{"formula": "CaLaNiCu", "sg": "Amm2", "case": "(010) surface, film 3.9 angstroms in thickness", "xc": "PBEsol", "workfunction [eV]": 2.74}
{"formula": "Ca2Cu2Sn3", "sg": "Cmcm", "xc": "r2SCAN", "formation enthalpy [eV per atom]": -0.42}
{"formula": "Fe4Rh4Ir5", "sg": "I4/m", "xc": "r2SCAN", "maximum integrated spin magnetization within an atomic sphere [μB]": 3.20, "min E(other magnetic orders) − min E(altermagnetic orders) [meV per magnetic atom]": -17}
{"formula": "Zn4MnS5", "sg": "Cm", "xc": "r2SCAN", "calculated electronic band gap [eV]": 2.51}
{"formula": "KNi12Be8CdAs4", "sg": "Pmmm", "xc": "r2SCAN", "formation enthalpy [eV per atom]": -0.37}
{"formula": "YSc2Ag2", "sg": "P4/mbm", "xc": "r2SCAN", "Fermi-level DOS projected onto Y 4d orbitals (per eV per Y atom)": 1.36, "Fermi-level DOS projected onto Sc 3d orbitals (per eV per Sc atom)": 1.29, "Fermi-level DOS projected onto Ag 4d orbitals (per eV per Ag atom)": 0.052}
{"formula": "AlVBO4", "sg": "P4_122", "xc": "r2SCAN+U", "calculated density [g/cc]": 4.49, "energy above the convex hull of competing phases [meV/atom]": 236}
{"formula": "α-diarsenic tritelluride", "sg": "C2/m", "case": "N at the Te position, 4i position, fractional coordinates 0.13, 0, 0.97", "xc": "HSE06", "(0/−) level relative to the valence band maximum [eV]": 0.00, "(0/−) level's depth below the conduction band minimum [eV]": 0.76}
{"formula": "2H-aluminium nitride", "case": "B-B pair (B_Al–B_Al)", "xc": "r2SCAN", "(+/0) level relative to the valence band maximum [eV]": 0.82}
{"formula": "Rb3TlO3", "sg": "C2/m", "xc": "HSE06", "calculated smallest valence-to-conduction band separation at the same k-point [eV]": 2.76, "calculated band gap including spin-orbit coupling [eV]": 2.75, "calculated SOC-corrected minimum direct gap [eV]": 2.77}
{"formula": "YAu2O4", "sg": "C2/c", "xc": "r2SCAN shifted to the HSE06 gap", "static refractive index n(0)": 2.58, "electronic dielectric constant": 6.67, "index of refraction n for 589 nm light": 3.25, "static electronic birefringence": 0.114, "birefringence Δn at 589 nm": 1.219, "direct absorption onset at α = 1 μm⁻¹ [eV]": 1.99}
{"formula": "Y4GePTe2", "sg": "P2/m", "xc": "r2SCAN+rVV10", "Fermi-level DOS projected onto Y 4d orbitals (per eV per Y atom)": 0.45, "Fermi-level DOS projected onto Ge 4s orbitals (per eV per Ge atom)": 0.002, "Fermi-level DOS projected onto Ge 4p orbitals (per eV per Ge atom)": 0.086, "Fermi-level DOS projected onto P 3p orbitals (per eV per P atom)": 0.046, "Fermi-level DOS projected onto Te 5s orbitals (per eV per Te atom)": 0.002, "Fermi-level DOS projected onto Te 5p orbitals (per eV per Te atom)": 0.065}
{"formula": "Zn3Se2Te", "sg": "Imm2", "case": "ε_biax = -3% in the (001) plane", "xc": "LC-ωPBE", "calculated smallest valence-to-conduction band gap at the same k-point [eV]": 6.696}
{"formula": "InGa5", "sg": "P4/mmm", "xc": "r2SCAN", "calculated electronic band gap [eV]": 0.00}
{"formula": "CaMn3Ga4O12", "sg": "Im-3", "xc": "r2SCAN+U", "R(450 nm) [%]": 16, "R(550 nm) [%]": 13, "R(633 nm) [%]": 11, "R(650 nm) [%]": 11}
{"formula": "Sr2AlSbO6", "sg": "Fm-3m", "xc": "r2SCAN", "energy separation between the two highest valence bands [eV]": 0.00}
{"formula": "bromine(V) fluoride", "sg": "Cmc2_1", "case": "(221) surface", "xc": "r2SCAN+rVV10", "surface formation energy [J/m^2]": 0.11}
{"formula": "CuMn3O8", "sg": "R-3m", "xc": "r2SCAN+U+rVV10", "formation enthalpy [eV per atom]": -1.34}
{"formula": "HfTaCr4", "sg": "F-43m", "case": "(111) surface, terminated by 3 Cr over Ta and, on the other side, terminated by Hf over Cr", "xc": "r2SCAN", "surface energy averaged over both terminations [J/m^2]": 3.43, "mean tensile surface stress τ (in-plane average) [N/m]": 2.8}
{"formula": "indium(II) selenide", "sg": "C2/m", "case": "ε_biax = -1% in the (100) plane", "xc": "optPBE-vdW", "hole conductivity effective mass (directional harmonic mean) [m₀]": 0.298, "strain energy [meV/atom]": 0.831, "average of the two in-plane principal stresses (tension taken as positive) [GPa]": -0.445, "expt.": "unstrained InSe (hexagonal): hole mass = 0.5 m_e (in the basal plane)"}
{"formula": "C6H14AgClN2O4", "sg": "P2_1/m", "xc": "r2SCAN+rVV10", "energy separation between the two highest valence bands [eV]": 0.02}
{"formula": "Cu3NiCl8", "sg": "C2/m", "xc": "r2SCAN+U+rVV10", "⟨V_Bader⟩(Cu) [Å^3]": 10.6, "⟨V_Bader⟩(Ni) [Å^3]": 10.1, "⟨V_Bader⟩(Cl) [Å^3]": 25.5}
{"formula": "Ca2ZrPbO6", "sg": "R3", "xc": "r2SCAN", "compression modulus [GPa]": 141}
{"formula": "Zn2GaO2N", "sg": "Cmc2_1", "case": "electron carriers", "xc": "r2SCAN with spin–orbit coupling", "peak relaxation-time-normalized power factor at room temperature [×10¹⁰ W/(m K² s)]": 1.7, "peak relaxation-time-normalized power factor at 600 K [×10¹⁰ W/(m K² s)]": 4.8, "peak relaxation-time-normalized power factor at 900 K [×10¹⁰ W/(m K² s)]": 8.7}
{"formula": "PdSiSb", "sg": "P2_1/c", "xc": "r2SCAN", "resistivity–mean free path product along the worst axis [×10⁻¹⁶ Ω m²]": 133}
{"formula": "Rb2TiCl4Br2", "sg": "I4/mmm", "xc": "r2SCAN+rVV10", "remark": "doubtful", "hole conductivity effective mass (directional harmonic mean) [m₀]": 1.226}
{"formula": "TiCoPtZn", "sg": "F-43m", "case": "at the lattice parameters of TiCoNiZn", "xc": "HSEsol", "near-Fermi-level density of states (DOS, window half-width ≈ 0.2 eV) [states/eV per atom]": 0.225, "spin polarization near the Fermi level [%]": 96.44, "isotropic shear modulus μ (Hill approximation) [GPa]": 117.3, "Young's modulus (Voigt–Reuss–Hill average) [GPa]": 316.4, "elastic stiffness constant C11 [GPa]": 422.1, "elastic stiffness constant C12 [GPa]": 312.3}
{"formula": "Ni15ZnSi4", "sg": "P4/mmm", "xc": "r2SCAN", "Ni–Si nearest-neighbor distance [Å]": 2.41, "first-neighbor distance r(Ni–Ni) [Å]": 2.44, "Ni–Zn nearest-neighbor distance [Å]": 2.46}
{"formula": "MgIrP", "sg": "P-62m", "xc": "r2SCAN", "Ir–P nearest-neighbor distance [Å]": 2.44, "Mg–P nearest-neighbor distance [Å]": 2.65}
{"formula": "K2Zn(NH2)4", "sg": "P-1", "xc": "r2SCAN", "vibrational free energy at 50 K [meV/atom]": 184, "vibrational free energy at 100 K [meV/atom]": 182, "vibrational free energy at 200 K [meV/atom]": 173, "vibrational free energy at 298 K [meV/atom]": 158, "vibrational free energy at 600 K [meV/atom]": 84, "vibrational free energy at 1000 K [meV/atom]": -56}
{"formula": "URu2Pt", "sg": "P4/mmm", "xc": "r2SCAN", "formation enthalpy [eV per atom]": -0.54}
{"formula": "manganese(III) oxychloride", "sg": "P2_1/m", "xc": "r2SCAN+U+rVV10 shifted to the HSE06 gap", "static refractive index n(0)": 2.11, "electronic dielectric constant": 4.44, "index of refraction n for 589 nm light": 2.28, "static electronic birefringence": 0.400, "birefringence Δn at 589 nm": 0.500, "direct absorption onset at α = 1 μm⁻¹ [eV]": 2.36}